Simulation summary

With DFT-r2SCAN, we obtain for monoclinic Ce₃As₂N₂ (C2/m) a convex hull distance ΔE_hull of 19 meV/atom, a cohesive energy of 5.47 eV per atom and a density of 6.80 g/cc.

Calculations on monoclinic Ba₆As₂PS (P2₁/c) with r²SCAN+rVV10 yield a Js of 0.030 T and a spin polarization P at the Fermi energy of 89 %.

With DFT-r2SCAN, we obtain for orthorhombic AgBiOSe (Pca2₁) an effective mass of electrons of 0.25 m_0.

Calculations on CoPt3O8 (R-3m) with r²SCAN+rVV10 yield a compression modulus of 91 GPa.

Calculations on tetragonal platinum aluminum antimonide Pt₉Al₂Sb (P4/mmm) with DFT-r2SCAN yield an average imaginary part of the interband relative permittivity (800–2500 nm) of 26.

With r²SCAN+U+rVV10, we obtain for Rb3K3MnBr8 (R-3m) a V/N of 38.2 A^3/atom.

With DFT-r2SCAN, we obtain for monoclinic Zr-Ta-Ru compound ZrTa₅Ru₆ (P2/m) a C_abs/V of a small sphere in water (400–700 nm) of 8.7 μm²/μm³ and a C_abs/V of a small sphere in water (700–1350 nm) of 4.1 μm²/μm³.

Calculations on cubic Zn₄OS₃ (P4̄3m) with DFT-r2SCAN yield a ηQ(S) of 0.00, a magnitude of the S quadrupole coupling constant of 9.09 MHz and a highest S NQR frequency of 4.55 MHz.

With r²SCAN+rVV10 and r²SCAN, we obtain for tetragonal magnesium cadmium tin arsenide MgCdSn₂As₄ (I4̄) a wavenumber of the most intense infrared band of 286 cm-1, an IIR of the strongest band of 557 km/mol, a combined IR intensity of all vibrational modes of 1645 km/mol and a highest polar longitudinal optical phonon frequency of 299 cm-1.

With DFT-r2SCAN, we obtain for orthorhombic strontium zirconium titanium oxide Sr₅ZrTi₄O₁₅ (Cmmm) an E_form of -3.46 eV per atom.

Calculations on Na2NiZnO4 (P2/m) (+2.4% uniaxial strain along [100]) with DFT-r2SCAN yield a frequency of the lowest Γ-point optical mode (negative values denote imaginary frequencies) of 115.3 cm-1.

Calculations on cubic calcium bismuth oxide Ca₆BiO₈ (Fm3̄m) with DFT-r2SCAN yield a V/N of 14.9 A^3/atom.

With r²SCAN+DMFT at 600 K, we obtain for rhombohedral BaNi₃V₂O₈(OH)₂ (R3̄m) a DMFT magnetic-ion character of the band-edge states (lesser of the two edge values, 0 if there is no gap or a broad band defines it) of 0.00 %.

With DFT-r2SCAN, we obtain for tetragonal Ca-Ag-In compound CaAgIn₆ (P4/mmm) an elastic stiffness C11 of 53.6 GPa, an elastic stiffness C12 of 34.2 GPa, an elastic stiffness C13 of 48.1 GPa, an elastic stiffness C33 of 55.4 GPa, an elastic stiffness C44 of 12.0 GPa and an elastic stiffness C66 of 10.4 GPa.

With r²SCAN+U, we obtain for orthorhombic sodium manganese chloride Na₂MnCl₄ (Pbam) an average partial charge on sodium by Bader partitioning of 0.89 e, an average partial charge on manganese by Bader partitioning of 1.46 e and an average partial charge on chlorine by Bader partitioning of -0.81 e.

Calculations on monoclinic zirconium nickel phosphide Zr₂Ni₂P₃ (C2/m) with DFT-r2SCAN yield a maximum ρλ over the transport axes of 29.5 ×10⁻¹⁶ Ω m².